trigonal Ni2In3 [P-3m1] was studied in DFT (PBEsol), where its unit cell volume equals 86.62 Å³ and its number of atoms in the cell equals 5. Within DFT (PBEsol), tetragonal AgCuGa2Se4 [I-4] is found to have a unit cell volume of 366.2 Å³ and a number of atoms in the cell of 16. Within DFT (r2SCAN), tetragonal AgNbF6 [P42/mcm] is found to have a unit cell volume of 233.9 Å³, a number of formula units Z of 2 and a volume per atom of 14.62 Å³. trigonal WB2S4 [P3m1] was studied in r2SCAN+rVV10, where its unit cell volume (Z = 1) equals 109.3 Å³ and its volume per atom equals 15.62 Å³. Within BLYP, Mg4S3O5 [R3] is found to have a unit cell volume (hexagonal axes, Z = 3) of 481.2 Å³. Within r2SCANh, CsCl-type RuAl is found to have a unit cell volume (2 atoms) of 26.26 Å³ and a volume per atom of 13.13 Å³. monoclinic Mg2Zn3S2SeTe2 [Cm] was studied in DFT (PBEsol), where its unit cell volume equals 491.6 Å³ and its number of formula units Z equals 2. Within PET-OMat-S (machine-learned potential), tetragonal AgPdSn [I4/mmm] is found to have a unit cell volume (12 atoms) of 231.3 Å³.